[r²SCAN with HSE06 band edges] CuAuSe4 (P21/m), N on Se's site, site 2e at 0.57 0.25 0.63: E(0/-) - E_VBM = 0.11 eV, E_CBM - E(0/-) = 0.37 eV
[r²SCAN with HSE06 band edges] InNbO4 (C2/m), O vacancy, site 4i at 0.13 0 0.99, in the growth that favours it most: formation energy at the VBM for charge state +2 = -4.30 eV, formation energy at the VBM for charge state +1 = -1.20 eV, formation energy at the VBM for charge state 0 = 1.21 eV, formation energy at the VBM for charge state -1 = 5.12 eV, formation energy at the VBM for charge state -2 = 9.93 eV
[r²SCAN] NbTiGe (I4/mmm): lowest optical-branch frequency at the BZ center (negative for an imaginary mode) = 105.5 cm-1
[r²SCAN] Hg2SnSiP4 (I-4): formation energy from the elements = -0.06 eV atom⁻¹
[r²SCAN] Eu3Sb5O12 (#217): CBM effective mass = 23.00 m_0
[CHGNet 0.3.0+D3(BJ) (machine-learned potential)] HfSn4Se10 (#164), biaxially strained by +1% in the (0001) plane: volume per atom = 24.7 Å³/atom
[r²SCAN] CaNi2Ge2 (#139), (103) facet, without spin polarization: E_surf = 1.05 J m⁻²
[vdW-DF-C09] CaCu4Tl (F-43m): lowest optical-branch frequency at the BZ center (negative for an imaginary mode) = 96.03 cm-1
[GGA-PBEsol] CeAu2Si2 (#139): reflectance (589 nm) = 52.60 %, 589 nm refractive index = 3.052, optical extinction coefficient at a wavelength of 589 nm = 3.055, 193 nm refractive index = 1.515, optical extinction coefficient at a wavelength of 193 nm = 2.191
[r²SCAN] Mn2Co4Zn3 (P-3m1): number of electrons in occupied 3d states per Mn atom = 5.8, Mn 3d-band center vs. E_F (occupied states) = -2.10 eV, number of electrons in occupied 3d states per Co atom = 7.9, Co 3d-band center vs. E_F (occupied states) = -1.98 eV, number of electrons in occupied 3d states per Zn atom = 9.9, Zn 3d-band center vs. E_F (occupied states) = -7.35 eV
[r²SCAN] AgHgPS4 (Pc), (10-1) surface, ending in half a plane of S over 2 S and, on the other side, ending in half a plane of S over S and AgHgP: mean surface energy γ = 0.40 J m⁻², offset of occupied surface levels above the VB edge = 0.83 eV, mean direction-averaged surface stress (tensile positive) = 0.4 N/m
[HSE] CsHTe (#11): a = 5.257 Å, b-axis length = 6.026 Å, c = 7.997 Å, crystal density = 3.505 g/cm^3, mean distance to the closest neighbouring atom = 2.269 Å, lattice angle β of the conventional cell = 102.1 degrees